{"compound": "CuPt9Mn2", "space_group": "P4/mmm", "method": "DFT-r2SCAN", "B0 [GPa]": 232}
{"compound": "Fe2TlNaBr8", "space_group": "C2/m", "method": "r2SCAN+U+rVV10", "B0 [GPa]": 12}
{"compound": "Y2Ga3Ge2", "space_group": "C2/m", "method": "DFT-r2SCAN", "B0 [GPa]": 77}
{"compound": "Rb2Se2", "space_group": "P-62m", "method": "DFT-r2SCAN", "B0 [GPa]": 15}
{"compound": "ReMoGe3As", "space_group": "Cm", "method": "DFT-r2SCAN", "B0 [GPa]": 158}
{"compound": "Zn3CoBa", "space_group": "Pm-3m", "method": "DFT-r2SCAN", "B0 [GPa]": 60}
{"compound": "VLi5O5", "space_group": "C2/m", "method": "CAM-B3LYP", "B0 [GPa]": 118}
{"compound": "HgCu2SiSe2S2", "space_group": "Fmm2", "method": "DFT-r2SCAN", "B0 [GPa]": 71}
{"compound": "BiLa4As2Te", "space_group": "P2/m", "method": "r2SCAN+rVV10", "B0 [GPa]": 64}
{"compound": "ZrPd5Ga2", "space_group": "I4/mmm", "method": "DFT-r2SCAN", "B0 [GPa]": 175}
{"compound": "MnAs2", "space_group": "Pnnm", "method": "DFT-r2SCAN", "B0 [GPa]": 72}
{"compound": "W2Cr2InO3F9", "space_group": "R32", "method": "r2SCAN+U", "B0 [GPa]": 73}